DFT-HSE06 predicts that the (100) surface of CsAlH2 [Cmcm] (5.9 Å film) has a separation of the film's two opposite outermost atomic planes of 4.188 Å and a shortest nearest-neighbor distance of 1.651 Å.